Calculated properties

1. Cr (110) on top of LaAlO3 (11−20): r²SCAN+rVV10 (remark: this method failed a lab check: a work of adhesion's change between two substrates) interfacial cleavage energy 1.89 J m-2, work of adhesion (limited to the metal's work of cohesion) 1.89 J m-2, contact angle θ 113 deg